{"formula": "luzonite-type In₀.₂₅Ga₀.₇₅As", "xc": "PET-MAD-S 1.6 (machine-learned potential)", "volume of the unit cell (8 atoms) [Å³]": 193.7}